Calculated properties

## olivine-type LiScSiO4, T/K = 300
DFT-r2SCAN results
intragrain lattice thermal conductivity along a for a grain size of 100 nm: 3.2 W/(m K)
lattice contribution to the thermal conductivity along b within one grain of size 100 nm: 4.1 W/(m K)
c-axis lattice thermal conductivity of a single 100 nm grain: 3.7 W/(m K)

## CrGeWO6 [P42nm], T/K = 300
r2SCAN+U results
intragrain lattice thermal conductivity along a for a grain size of 100 nm: 12 W/(m K)
lattice contribution to the thermal conductivity along b within one grain of size 100 nm: 12 W/(m K)
c-axis lattice thermal conductivity of a single 100 nm grain: 10 W/(m K)

## ZnMnAsO6 [P-31c], T/K = 600
r2SCAN+U results
remark: metallic, and in good metals electrons carry most of the heat; the lattice part leaves out scattering by electrons, so may be too high
intragrain lattice thermal conductivity along a for a grain size of 100 nm: 2.7 W/(m K)
lattice contribution to the thermal conductivity along b within one grain of size 100 nm: 2.7 W/(m K)
c-axis lattice thermal conductivity of a single 100 nm grain: 1.9 W/(m K)

## GeO [Pca21], T/K = 600
r2SCAN+rVV10 results
intragrain lattice thermal conductivity along a for a grain size of 100 nm: 3.7 W/(m K)
lattice contribution to the thermal conductivity along b within one grain of size 100 nm: 1.1 W/(m K)
c-axis lattice thermal conductivity of a single 100 nm grain: 7.0 W/(m K)

## Sr5Sb3F [I4/mcm], T/K = 300
r2SCAN+rVV10 results
intragrain lattice thermal conductivity along a for a grain size of 100 nm: 0.81 W/(m K)
lattice contribution to the thermal conductivity along b within one grain of size 100 nm: 0.81 W/(m K)
c-axis lattice thermal conductivity of a single 100 nm grain: 0.79 W/(m K)

## K2VAs2 (potassium vanadium arsenide) [Ibam], T/K = 300
r2SCAN+rVV10 results
intragrain lattice thermal conductivity along a for a grain size of 100 nm: 0.90 W/(m K)
lattice contribution to the thermal conductivity along b within one grain of size 100 nm: 0.78 W/(m K)
c-axis lattice thermal conductivity of a single 100 nm grain: 3.5 W/(m K)

## VP2O7 [Fdd2], T/K = 600
r2SCAN+U results
intragrain lattice thermal conductivity along a for a grain size of 100 nm: 1.6 W/(m K)
lattice contribution to the thermal conductivity along b within one grain of size 100 nm: 1.9 W/(m K)
c-axis lattice thermal conductivity of a single 100 nm grain: 1.8 W/(m K)

## YAgTeSe [Cmm2], T/K = 300
r2SCAN+rVV10 results
intragrain lattice thermal conductivity along a for a grain size of 100 nm: 0.83 W/(m K)
lattice contribution to the thermal conductivity along b within one grain of size 100 nm: 0.78 W/(m K)
c-axis lattice thermal conductivity of a single 100 nm grain: 0.66 W/(m K)

## Sr4SbPO [I4mm], at 300 K
r2SCAN+rVV10 results
intragrain lattice thermal conductivity along a for a grain size of 100 nm: 1.4 W/(m K)
lattice contribution to the thermal conductivity along b within one grain of size 100 nm: 1.4 W/(m K)
c-axis lattice thermal conductivity of a single 100 nm grain: 0.79 W/(m K)

## SrMoO4 (strontium molybdenum oxide) [P21/c], T/K = 300
DFT-r2SCAN results
intragrain lattice thermal conductivity along a for a grain size of 100 nm: 0.92 W/(m K)
lattice contribution to the thermal conductivity along b within one grain of size 100 nm: 0.96 W/(m K)
c-axis lattice thermal conductivity of a single 100 nm grain: 0.98 W/(m K)

## CdSeO3 [Pnma], T/K = 600
DFT-r2SCAN results
intragrain lattice thermal conductivity along a for a grain size of 100 nm: 1.4 W/(m K)
lattice contribution to the thermal conductivity along b within one grain of size 100 nm: 1.9 W/(m K)
c-axis lattice thermal conductivity of a single 100 nm grain: 2.0 W/(m K)

## OsGa3 [P42/mnm], at 600 K
DFT-r2SCAN results
intragrain lattice thermal conductivity along a for a grain size of 100 nm: 2.4 W/(m K)
lattice contribution to the thermal conductivity along b within one grain of size 100 nm: 2.4 W/(m K)
c-axis lattice thermal conductivity of a single 100 nm grain: 2.0 W/(m K)

## PdTiTeO6 [P-31c], at 300 K
DFT-r2SCAN results
intragrain lattice thermal conductivity along a for a grain size of 100 nm: 5.9 W/(m K)
lattice contribution to the thermal conductivity along b within one grain of size 100 nm: 5.9 W/(m K)
c-axis lattice thermal conductivity of a single 100 nm grain: 4.7 W/(m K)

## Ca3Sc2(SeO3)6 [R-3c], T/K = 600
DFT-r2SCAN results
intragrain lattice thermal conductivity along a for a grain size of 100 nm: 1.1 W/(m K)
lattice contribution to the thermal conductivity along b within one grain of size 100 nm: 1.1 W/(m K)
c-axis lattice thermal conductivity of a single 100 nm grain: 0.82 W/(m K)

## AgAlGe2O6 [C2/c], T/K = 300
DFT-r2SCAN results
intragrain lattice thermal conductivity along a for a grain size of 100 nm: 1.4 W/(m K)
lattice contribution to the thermal conductivity along b within one grain of size 100 nm: 1.1 W/(m K)
c-axis lattice thermal conductivity of a single 100 nm grain: 1.6 W/(m K)

## SrTe2 (strontium telluride) [I4/mcm], T/K = 300
r2SCAN+rVV10 results
intragrain lattice thermal conductivity along a for a grain size of 100 nm: 1.6 W/(m K)
lattice contribution to the thermal conductivity along b within one grain of size 100 nm: 1.6 W/(m K)
c-axis lattice thermal conductivity of a single 100 nm grain: 1.4 W/(m K)

## ZnGa2SeS3 [P1], T/K = 600
DFT-r2SCAN results
intragrain lattice thermal conductivity along a for a grain size of 100 nm: 2.8 W/(m K)
lattice contribution to the thermal conductivity along b within one grain of size 100 nm: 2.9 W/(m K)
c-axis lattice thermal conductivity of a single 100 nm grain: 3.5 W/(m K)

## EuBi2O4Br [P4/mmm], T/K = 300
DFT-r2SCAN results
intragrain lattice thermal conductivity along a for a grain size of 100 nm: 7.5 W/(m K)
lattice contribution to the thermal conductivity along b within one grain of size 100 nm: 7.5 W/(m K)
c-axis lattice thermal conductivity of a single 100 nm grain: 0.87 W/(m K)

## LiPdAlF6 [P-31c], at 600 K
DFT-r2SCAN results
intragrain lattice thermal conductivity along a for a grain size of 100 nm: 2.7 W/(m K)
lattice contribution to the thermal conductivity along b within one grain of size 100 nm: 2.7 W/(m K)
c-axis lattice thermal conductivity of a single 100 nm grain: 2.7 W/(m K)

## marcasite-type OsSb2, T/K = 600
DFT-r2SCAN results
intragrain lattice thermal conductivity along a for a grain size of 100 nm: 7.6 W/(m K)
lattice contribution to the thermal conductivity along b within one grain of size 100 nm: 8.6 W/(m K)
c-axis lattice thermal conductivity of a single 100 nm grain: 8.0 W/(m K)

## Sc2O2S [P63/mmc], T/K = 300
DFT-r2SCAN results
intragrain lattice thermal conductivity along a for a grain size of 100 nm: 12 W/(m K)
lattice contribution to the thermal conductivity along b within one grain of size 100 nm: 12 W/(m K)
c-axis lattice thermal conductivity of a single 100 nm grain: 7.8 W/(m K)

## Li2BaSiSe4 [I-42m], T/K = 300
r2SCAN+rVV10 results
intragrain lattice thermal conductivity along a for a grain size of 100 nm: 2.2 W/(m K)
lattice contribution to the thermal conductivity along b within one grain of size 100 nm: 2.2 W/(m K)
c-axis lattice thermal conductivity of a single 100 nm grain: 1.9 W/(m K)

## DyCrTeO6 [P-31c], at 300 K
r2SCAN+U results
intragrain lattice thermal conductivity along a for a grain size of 100 nm: 7.7 W/(m K)
lattice contribution to the thermal conductivity along b within one grain of size 100 nm: 7.7 W/(m K)
c-axis lattice thermal conductivity of a single 100 nm grain: 6.1 W/(m K)

## CrTaO4 [I41md], at 600 K
r2SCAN+U results
intragrain lattice thermal conductivity along a for a grain size of 100 nm: 4.4 W/(m K)
lattice contribution to the thermal conductivity along b within one grain of size 100 nm: 4.4 W/(m K)
c-axis lattice thermal conductivity of a single 100 nm grain: 5.4 W/(m K)